Computed values

crystal & symmetry & case & method & remark & result \\
\hline
HfNb3O6 & R-3 & - & DFT (r2SCAN) & - & vibrational free energy at 50 K 67 meV/atom; vibrational free energy at 100 K 66 meV/atom; vibrational free energy at 200 K 58 meV/atom; vibrational free energy at 298 K 43 meV/atom; vibrational free energy at 600 K -39 meV/atom; vibrational free energy at 1000 K -203 meV/atom \\
LaNiGa3 & I-4m2 & - & DFT (r2SCAN) & - & reflectance (λ = 450 nm) 50 %; reflectance (λ = 550 nm) 51 %; reflectance (λ = 633 nm) 47 %; reflectance (λ = 650 nm) 47 % \\
MgAgP & P63/mmc & - & DFT (r2SCAN) & - & mean atomic volume 18.1 Å³/atom \\
CaYAgSe3 & P21/m & - & HSE06+SOC & - & conductivity-to-relaxation-time ratio (undoped, most conductive direction, 900 K) 0.00096 ×10¹⁸ per Ω m s; undoped electrical conductivity over relaxation time along the second principal axis at 900 K 0.00059 ×10¹⁸ per Ω m s; σ3/τ (undoped, 900 K) 7.6e-05 ×10¹⁸ per Ω m s \\
aluminium monoxycarbide & I-42d & - & DFT (r2SCAN) & - & root-mean-square displacement of Al along one axis at 298 K 0.064 Å; root-mean-square displacement of C along one axis at 298 K 0.066 Å; root-mean-square displacement of O along one axis at 298 K 0.067 Å \\
BaSr3Si2 & Pmc21 & - & DFT (r2SCAN) & - & strongest infrared line wavenumber 164 1/cm; integrated intensity of the strongest infrared absorption band 1167 km/mol; ΣI_IR 3965 km/mol; maximum polar LO phonon wavenumber 245 1/cm \\
LaHfZn17 & R3m & - & DFT (r2SCAN) & - & Bader partial charge averaged over La sites 1.35 e; Bader partial charge averaged over Hf sites 1.46 e; Bader partial charge averaged over Zn sites -0.16 e \\
TiRuIrAl & F-43m & - & DFT (r2SCAN) & - & static εr 49.0 \\
herzenbergite (tin(II) sulfide) & - & electron carriers & HSE06+SOC & - & Seebeck coefficient at 300 K and a carrier concentration of 1e+18 cm⁻³ -379 μV/K; Seebeck coefficient at 300 K and a carrier concentration of 1e+19 cm⁻³ -191 μV/K; Seebeck coefficient at 300 K and a carrier concentration of 1e+20 cm⁻³ -61 μV/K; Seebeck coefficient at 300 K and a carrier concentration of 1e+21 cm⁻³ -38 μV/K \\
Na5InS4 & P21/m & - & DFT (r2SCAN) & - & G 11.6 GPa; Young's modulus 30.5 GPa; Poisson's ratio 0.31; crystallographic density Dx 2.56 g cm⁻³; incompressibility K 25.5 GPa; universal anisotropy factor AU 2.4 \\
amorphous Si51N31C9H9 (2.381 g/cc) & - & - & r2SCAN+rVV10 & a learned potential made the glass & Young's modulus 150.982 GPa; average bond distance 1.915 Å; ΔEf -0.425 eV per atom; pressure (−Tr(σ)/3) -3.301 GPa \\
CaGaSi & I41md & - & DFT (r2SCAN) & - & mean Bader atomic volume of calcium 14.2 Å³; mean Bader atomic volume of gallium 23.0 Å³; mean Bader atomic volume of silicon 26.2 Å³ \\